First-principles data

hexagonal Al$_{3}$CoSi$_{2}$Y$_{3}$ [P$\bar{6}$2m] (+4.5% shear deformation between [0001] and [1$\bar{1}$00]) was studied in WC, where its density of states within about 0.2 eV of the Fermi energy equals 0.291 states/eV per atom.

Within HSE12s, orthorhombic FeGeMn [Pmmn] is found to have a density of states within about 0.2 eV of the Fermi energy of 0.414 states/eV per atom, a spin polarization around the Fermi energy of -19.13 % and a maximum site-projected spin moment of 4.130 μB.

The (11$\bar{2}$0) facet of rhombohedral Fe$_{2}$LaSi [R3m] (7.8 Å thick film) was studied in GGA-PBEsol, where its density of states within about 0.2 eV of the Fermi energy equals 0.983 states/eV per atom, its spin polarization around the Fermi energy equals -0.88 % and its maximum site-projected spin moment equals 1.796 μB.

Within GGA-PBEsol, the (110) surface of MoFe4 [I4/m] (9.0 Å film) is found to have a density of states within about 0.2 eV of the Fermi energy of 0.900 states/eV per atom, a spin polarization around the Fermi energy of -13.62 % and a maximum site-projected spin moment of 2.568 μB.